Calculated properties

| Formula | Space group | Functional | Result |
|---|---|---|---|
| SrCoZn3 | Pm-3m | DFT (r2SCAN) | mean Bader basin volume (Sr) 19.6 Å³; mean Bader basin volume (Co) 16.2 Å³; mean Bader basin volume (Zn) 21.2 Å³ |
| intermetallic MoRu₃ | Pmmn | DFT (r2SCAN) | mean Bader basin volume (Mo) 12.7 Å³; mean Bader basin volume (Ru) 14.4 Å³ |
| strontium nickel indium arsenide Sr₂Ni₄InAs₃ | P4̄m2 | DFT (r2SCAN) | mean Bader basin volume (Sr) 17.3 Å³; mean Bader basin volume (Ni) 14.8 Å³; mean Bader basin volume (In) 19.6 Å³; mean Bader basin volume (As) 21.7 Å³ |
| calcium niobium nitride Ca₅NbN₅ | Pbcm | DFT (r2SCAN) | mean Bader basin volume (Ca) 13.4 Å³; mean Bader basin volume (Nb) 12.5 Å³; mean Bader basin volume (N) 19.8 Å³ |
| trimanganese diphosphide (Mn₃P₂) | C2/m | DFT (r2SCAN) | mean Bader basin volume (Mn) 10.7 Å³; mean Bader basin volume (P) 17.9 Å³ |
| nickel gold fluoride NiAu₂F₈ | C2 | r2SCAN+U+rVV10 | mean Bader basin volume (Ni) 9.5 Å³; mean Bader basin volume (Au) 16.5 Å³; mean Bader basin volume (F) 13.6 Å³ |
| intermetallic ZrTi₂Mn | Immm | DFT (r2SCAN) | mean Bader basin volume (Zr) 17.1 Å³; mean Bader basin volume (Ti) 14.3 Å³; mean Bader basin volume (Mn) 21.3 Å³ |
| RbNb₂PS₁₀ | Pc | DFT (r2SCAN) | mean Bader basin volume (Rb) 31.3 Å³; mean Bader basin volume (Nb) 12.2 Å³; mean Bader basin volume (P) 9.8 Å³; mean Bader basin volume (S) 28.3 Å³ |
| TlFeVS3 | P21/m | DFT (r2SCAN) | mean Bader basin volume (Tl) 30.7 Å³; mean Bader basin volume (Fe) 11.4 Å³; mean Bader basin volume (V) 9.8 Å³; mean Bader basin volume (S) 24.7 Å³ |
| PbTeO3 | P41 | DFT (r2SCAN) | mean Bader basin volume (Pb) 22.4 Å³; mean Bader basin volume (Te) 19.1 Å³; mean Bader basin volume (O) 14.9 Å³ |
| Y₂Rh₅SiB₂ | P4/mbm | DFT (r2SCAN) | mean Bader basin volume (Y) 12.6 Å³; mean Bader basin volume (Rh) 16.6 Å³; mean Bader basin volume (Si) 14.0 Å³; mean Bader basin volume (B) 8.2 Å³ |
| rubidium potassium cerium chloride RbK₂CeCl₆ | P2₁/c | r2SCAN+U | mean Bader basin volume (Rb) 28.5 Å³; mean Bader basin volume (K) 22.6 Å³; mean Bader basin volume (Ce) 20.0 Å³; mean Bader basin volume (Cl) 38.2 Å³ |
| Na₃LiAt₄ | Cmmm | r2SCAN+rVV10 | mean Bader basin volume (Na) 10.4 Å³; mean Bader basin volume (Li) 4.7 Å³; mean Bader basin volume (At) 59.4 Å³ |
| intermetallic La₂Pt₂In | Cmmm | DFT (r2SCAN) | mean Bader basin volume (La) 22.2 Å³; mean Bader basin volume (Pt) 25.7 Å³; mean Bader basin volume (In) 32.0 Å³ |
| cesium magnesium ferrocyanide (Cs₂MgFe(CN)₆) | Fm3̄m | DFT (r2SCAN) | mean Bader basin volume (Cs) 39.5 Å³; mean Bader basin volume (Mg) 4.8 Å³; mean Bader basin volume (Fe) 7.8 Å³; mean Bader basin volume (C) 10.2 Å³; mean Bader basin volume (N) 21.0 Å³ |
| FrLiSO₄ | Pnma | DFT (r2SCAN) | mean Bader basin volume (Fr) 39.9 Å³; mean Bader basin volume (Li) 3.0 Å³; mean Bader basin volume (S) 3.4 Å³; mean Bader basin volume (O) 17.1 Å³ |
| PtTe2Se2 | C2/m | r2SCAN+rVV10 | mean Bader basin volume (Pt) 20.6 Å³; mean Bader basin volume (Te) 28.9 Å³; mean Bader basin volume (Se) 29.8 Å³ |
| intermetallic ScPt₄In₃ | I4/mmm | DFT (r2SCAN) | mean Bader basin volume (Sc) 9.9 Å³; mean Bader basin volume (Pt) 21.6 Å³; mean Bader basin volume (In) 14.9 Å³ |
| EuNiIO₆ | P312 | DFT (r2SCAN) | mean Bader basin volume (Eu) 16.3 Å³; mean Bader basin volume (Ni) 8.4 Å³; mean Bader basin volume (I) 8.4 Å³; mean Bader basin volume (O) 13.7 Å³ |
| SrMgAsBr | R3̄m | r2SCAN+rVV10 | mean Bader basin volume (Sr) 19.5 Å³; mean Bader basin volume (Mg) 7.0 Å³; mean Bader basin volume (As) 45.7 Å³; mean Bader basin volume (Br) 42.5 Å³ |
| Fe₁₀O₉F₁₁ | P1 | r2SCAN+U | mean Bader basin volume (Fe) 7.9 Å³; mean Bader basin volume (O) 13.2 Å³; mean Bader basin volume (F) 12.4 Å³ |
| YBi2O4Br | P4/mmm | DFT (r2SCAN) | mean Bader basin volume (Y) 12.1 Å³; mean Bader basin volume (Bi) 20.2 Å³; mean Bader basin volume (O) 13.5 Å³; mean Bader basin volume (Br) 32.9 Å³ |
| SrBi4Cu3O12 | Im-3 | r2SCAN+U | mean Bader basin volume (Sr) 16.5 Å³; mean Bader basin volume (Bi) 14.8 Å³; mean Bader basin volume (Cu) 11.2 Å³; mean Bader basin volume (O) 13.1 Å³ |
| intermetallic Ca₇Pd₂Au₂ | Imm2 | DFT (r2SCAN) | mean Bader basin volume (Ca) 16.6 Å³; mean Bader basin volume (Pd) 47.6 Å³; mean Bader basin volume (Au) 46.8 Å³ |